Simulation summary

r2SCAN meta-GGA gives B2 TcTi a colour CIELAB (L*) of 75, a colour CIELAB (a*) of 1, a colour CIELAB (b*) of -5 and a colour CIELAB (C*) of 5.
r2SCAN meta-GGA gives the (103) surface plane of orthorhombic AlLiO4Ti in No. 74 (remark: may be polar) a surface energy of 1.47 J/m².